YScN2 (No. 123), (3,3) superlattice by GGA-PBEsol → cell volume per atom 12.8 A^3/atom
InF3 (R-3c), Sm on In's site, in the growth that favours it most by r2SCAN with HSE06 band edges → defect formation energy with EF halfway between the VBM and CBM 0.82 eV
cubic PtP2 (110)/hexagonal WSe2 (0001), fit 2 by r2SCAN+rVV10 with HSE06 band edges → valence band step from WSe2 to PtP2 -0.300 eV, conduction band step from WSe2 to PtP2 0.0419 eV
Sr5(PO4)3Cl (P63/m) by r²SCAN → average QTAIM charge of Sr 1.68 e, average QTAIM charge of P 3.86 e, average QTAIM charge of O -1.60 e, average QTAIM charge of Cl -0.83 e